Calculated properties

Calculations on tetragonal intermetallic Tm2Os3Ga10 (P4/mbm, tetragonal) with r2SCAN meta-GGA yield an average QTAIM charge of Tm of 1.58 e, an average QTAIM charge of Os of -1.26 e and an average QTAIM charge of Ga of 0.06 e.
Calculations on monoclinic calcium yttrium telluride (CaY2Te4) (C2/m, monoclinic) with HSE06 hybrid DFT yield an electronic dielectric constant of 6.64, a lowest zone-centre optical mode frequency of 60 1/cm and a highest Γ-point phonon frequency including LO–TO splitting of 214 1/cm.
Calculations on tetragonal yttrium scandium indium oxide (YSc2InO) (P4/mmm, tetragonal) with r2SCAN meta-GGA (remark: metallic, and in good metals electrons carry most of the heat) yield a B/G ratio of 1.75, a speed of longitudinal sound waves of 5.63 km/s, a transverse sound velocity of 3.21 km/s, an average sound speed v_avg of 3.57 km/s, a Debye temperature of 398 K and a lower limit of lattice thermal conductivity of 0.94 W m-1 K-1.
With r2SCAN meta-GGA, we obtain for rhombohedral intermetallic SrIr6In12 (R-3m, rhombohedral) an ε″ (interband, 3 eV) of 11 and an ε″ (interband, 5 eV) of 7.9.
With r2SCAN meta-GGA, we obtain for hexagonal holmium nickel phosphide (Ho5Ni19P12) (P-62m, hexagonal) a G-modulus of 77 GPa and a Young's modulus (Y) of 203 GPa.
With r2SCAN+rVV10, we obtain for the AlP(100) [F-43m]/Sr3As4(010) [Fdd2] interface a work of separation per unit area of 1.22 J m⁻², a closest atomic contact across the interface of 2.37 Å and an interface dipole barrier of 1.76 eV.
With HSE06 hybrid DFT, we obtain for monoclinic BiScO3 (bismuth scandate) (P2_1/c, monoclinic) a calculated E_gap of 3.9 eV.
With r2SCAN+rVV10 with HSE06 band edges, we obtain for a NaYS2(0001) [R-3m]/BaHfN2(001) [P4/nmm] junction, lattice match 2 a band offset VBM(NaYS2) − VBM(BaHfN2) of -2.40 eV and a band offset CBM(NaYS2) − CBM(BaHfN2) of -1.36 eV.